Calculated properties

the cesium tin fluoride CsSnF5 (P4/mmm, No. 123) was studied in r2SCAN+rVV10, where its unit cell volume (Z = 1) equals 143.2 Å³.

Within r²SCAN, TaCoCuAl4 (P4/mmm) is found to have a unit cell volume (Z = 1) of 101.9 Å³.

Within r2SCAN+rVV10, the manganese gold fluoride MnAuF9 (P-3, No. 147) is found to have a unit cell volume (Z = 2) of 269.9 Å³.

Mn3GaN (Pm-3m) was studied in PBE, where its unit cell volume equals 53.81 Å³ and its number of atoms in the cell equals 5.

Within MS2, AlGaB2N4 (Amm2, No. 38) is found to have a unit cell volume of 133.1 Å³, a number of formula units Z of 2 and a volume per atom of 8.319 Å³.

Th2Pd intermetallic (I4/mcm, No. 140) was studied in r2SCAN+rVV10, where its unit cell volume equals 314.3 Å³ and its number of atoms in the cell equals 12.

Within r²SCAN, ZrCuAu intermetallic (P-6m2, No. 187) is found to have a unit cell volume of 50.76 Å³, a number of formula units Z of 1 and a volume per atom of 16.92 Å³.

the scandium gallium nitride ScGaN2 (P4/mmm, No. 123) was studied in PBEsol, where its unit cell volume equals 41.87 Å³ and its number of atoms in the cell equals 4.

Li2CoI2Cl2 (Cmmm) was studied in r2SCAN+rVV10, where its unit cell volume (14 atoms) equals 331.0 Å³.

SbAsI6 (R3, No. 146) was studied in PBE+D3(BJ), where its unit cell volume (hexagonal axes, Z = 3) equals 917.3 Å³ and its volume per atom equals 38.22 Å³.

Within AM05, rutile osmium dioxide is found to have a unit cell volume of 63.18 Å³ and a number of formula units Z of 2.

Within SevenNet-l3i5+D3(BJ) (machine-learned potential), PtN2O2 (R-3m, No. 166) is found to have a unit cell volume (hexagonal axes, Z = 3) of 229.1 Å³ and a volume per atom of 15.27 Å³.

LaCu2Al3 intermetallic (P6/mmm, No. 191) was studied in AM05, where its unit cell volume equals 104.0 Å³ and its number of atoms in the cell equals 6.

CdB2GeO6 (R-3, No. 148) was studied in r²SCAN, where its unit cell volume (hexagonal axes, Z = 3) equals 292.4 Å³.

SrPtSn intermetallic (Pnma, No. 62) was studied in r2SCAN+rVV10, where its unit cell volume (Z = 4) equals 288.2 Å³.

Within SevenNet-0 (machine-learned potential), BaSrNb2O6 (P4/mmm) is found to have a unit cell volume of 140.1 Å³, a number of atoms in the cell of 10 and a volume per atom of 14.01 Å³.